HSE predicts that ordered Zr0.5Ti0.5SnC2 (No. 156) has a volume of 15.3 Å³/atom.
HSE gives K3Mg(CO3)(PO4) (No. 59) a calculated band gap of 6.58 eV.
r²SCAN gives Ca4PdZn (P4/mmm) a mean Bader basin volume (Ca) of 19.3 Å³, a mean Bader basin volume (Pd) of 42.8 Å³ and a mean Bader basin volume (Zn) of 55.2 Å³.
HSE predicts that a neutral Si vacancy in Ta2Si (Pnma) (24-atom cell, Si-rich) (remark: doubtful: it includes the strain energy of another functional's geometry) has a formation energy of 3.83 eV.
r²SCAN predicts that PdAu6Al2 (C2/m) has a resistivity times mean free path along worst axis of 14.7 ×10⁻¹⁶ Ω m².
HSE06 + spin-orbit coupling predicts that holes in ZnAs (Pbca) has a highest power factor over relaxation time (300 K) of 5.0 ×10¹⁰ W/(m K² s), a highest power factor over relaxation time (600 K) of 14 ×10¹⁰ W/(m K² s) and a highest power factor over relaxation time (900 K) of 25 ×10¹⁰ W/(m K² s).
GGA-PBEsol gives PbCd3SeS3 (No. 8) a formation energy of -0.53 eV/atom.
r²SCAN predicts that AgSbSO2F6 (No. 14) has a density of 4.03 g/cm³.
r²SCAN gives Sc2CuN (No. 63) a plasma frequency of 1.80 eV, a rms Fermi velocity of 1.72 ×10⁵ m/s, a resistivity times mean free path of 31.4 ×10⁻¹⁶ Ω m², a lowest plasma frequency of 1.68 eV, a highest plasma frequency of 1.96 eV and a resistivity times mean free path along best axis of 25.8 ×10⁻¹⁶ Ω m².
r2SCAN+U gives FeScIn2O6 (No. 146) (remark: without LO-TO splitting) a highest zone-center phonon of 640 cm-1.
GGA-PBEsol gives MgNbAl4 (No. 216) (remark: without LO-TO splitting) a highest zone-center phonon of 528 cm-1.
r²SCAN predicts that BiNiIO6 (P-31c) (at 300 K) has a cubic forces at classical thermal displacements percent of harmonic of 14, a four phonon percent of heat carrying phonons scattering of 7 and a tunnelling percent of conductivity of 7.
PBEsol+DMFT at 600 K with a fixed double counting predicts that Zr3Ta2C5 (No. 166) has a magnetic ions' share of the states at the poorer edge of the gap by DMFT, taken as 0 if there is no gap or a wide band sets it of 0.00 %.
r2SCAN with HSE06 band edges predicts that an O_{N} center in Ho2Si4CN6 (No. 14) (site 4e at 0.26 0.53 0.78, in the growth that favours it most) has a formation energy with Fermi level at valence band top (charge +1) of -2.09 eV and a formation energy with Fermi level at valence band top (charge -1) of 4.93 eV.
r2SCAN+rVV10 shifted to the HSE06 gap gives CdTl2SnPo4 (No. 121) a refractive index at long wavelengths of 4.04, an electronic permittivity of 16.3, a refractive index at 589 nm of 4.04, a birefringence at long wavelengths of 0.169, a birefringence at 589 nm of 0.014 and an onset of direct absorption at 1 per μm of 0.86 eV.
r2SCAN+U predicts that AgNiF4 (No. 65) has a magnetisation of 0.15 T and a spin polarisation at Fermi level of 100 %.
r²SCAN gives BaReO3 (310) (No. 221) a surface ionization energy of 3.39 eV.
EV93 gives ordered In0.25Ga0.25Al0.5P (No. 38) (+1% biaxial strain in the (001) plane, other dimensions held) a calculated band gap of 1.78 eV.
r²SCAN gives V2Te2O9 (No. 14) a bulk modulus of 34 GPa.
r2SCAN+rVV10 gives LiBaPuSe3 (No. 63) a volume of 27.2 Å³/atom.
r²SCAN predicts that calcium tungstate (100) (No. 141) (outermost layer O, subsurface CaWO2) has a filled surface states above valence top of 0.30 eV and a tensile surface stress averaged over directions of 0.8 N/m.
r2SCAN+rVV10 gives AgMo6Te6 (20-1) (No. 12) (outermost layer Te, subsurface Te and Mo) a cleavage energy of 23.2 meV/Å² and a tensile surface stress averaged over directions of 0.1 N/m.
r²SCAN predicts that Y2CrAuC (No. 123) has an elastic constant (C11) of 207 GPa, an elastic constant (C12) of 35.3 GPa, an elastic constant (C13) of 47.9 GPa, an elastic constant (C33) of 281 GPa, an elastic constant (C44) of 49.8 GPa and an elastic constant (C66) of 48.6 GPa.
r2SCAN+U predicts that BaFeF4 (No. 36) has an elastic constant (C11) of 144 GPa, an elastic constant (C12) of 40.5 GPa, an elastic constant (C13) of 54.3 GPa, an elastic constant (C22) of 75.1 GPa, an elastic constant (C23) of 39.9 GPa and an elastic constant (C33) of 69.6 GPa.
GGA-PBEsol predicts that NaRhSe2 (No. 166) (on the lattice of NaRhS2) has a lowest optical phonon at the zone centre (negative if imaginary) of 179.7 cm⁻¹.
r²SCAN gives C2N4O4Se3 (C2/c) (on the lattice of C2N4O4S3) a hole mass (harmonic mean over directions) of 3.814 m_e.
r²SCAN gives Ba2NiZn (No. 38) a volume of 34.7 Å³/atom.
SevenNet-0 (machine-learned potential) gives a neutral O_{i} center in ordered Zr0.25Ti0.75Au (No. 99) (32-atom cell, from the pure elements) a formation energy of -3.40 eV.
r2SCAN+rVV10 with HSE06 band edges gives TeO2(100) on top of MgSe(100) a valence offset (film less substrate) of -1.90 eV and a conduction offset (film less substrate) of -0.314 eV.
r²SCAN predicts that anti-ThCr2Si2-type Ce2BiO2 (I4/mmm) has an absorption of a small sphere in water (400 to 700 nm) of 18 μm²/μm³ and an absorption of a small sphere in water (700 to 1350 nm) of 13 μm²/μm³.
r²SCAN gives WCr2Rh9 (No. 160) an electrons per atom (filled shells, W 5d) of 4.7, a band centre from the Fermi level (filled shells, W 5d) of -3.53 eV, an electrons per atom (filled shells, Cr 3d) of 4.9, a band centre from the Fermi level (filled shells, Cr 3d) of -2.24 eV, an electrons per atom (filled shells, Rh 4d) of 8.2 and a band centre from the Fermi level (filled shells, Rh 4d) of -3.16 eV.
r2SCAN+rVV10 predicts that K6Po2O (No. 164) has an electron effective mass of 0.26 m_e.